Formula, Space group, Method, Result
CdHgZn2Te4, P3m1, Stillinger-Weber (force field), lowest optical phonon at the zone centre (negative if imaginary) 32.23 cm⁻¹
Li3NbO4(100)/cubic BN(100) junction, -, r2SCAN+rVV10, work of separation 1.92 J/m²; shortest distance across 1.39 Å; interface dipole -1.89 eV